compound, symmetry, case, theory, remark, result
MnNi6AlH, F-43m, -, PBE, -, volume 10 Å³/atom
Ta, "Im-3m, No. 229", +1.5% equibiaxial strain in (001), PET-MAD-S 1.6 (machine-learned potential), -, "energy relative to the unstrained cell 2.990 meV/atom; mean in-plane stress, positive in tension 1.716 GPa"
LiVF5, C2/c, -, r2SCAN+U, the magnetic order is undecided, largest atomic moment 0.77 μB; magnetisation 0.14 T; lead of parallel spins over the best other order 0.0 meV per magnetic atom
TaLuO4, "I4_1/amd, No. 141", -, r2SCAN, -, calculated band gap 4.9 eV